| Compound | Symmetry | Theory | Result |
|---|---|---|---|
| barium platinum telluride Ba3PtTe2 | Immm | r2SCAN+rVV10 | total (electronic + ionic) dielectric constant 19.6 |
| W2Mo3Te6Cl6 | Cm | r2SCAN+rVV10 | maximum local magnetic moment 1.97 μ_B; magnetization 0.00 T; energy change from FM to the most stable non-FM ordering -90 meV per magnetic atom |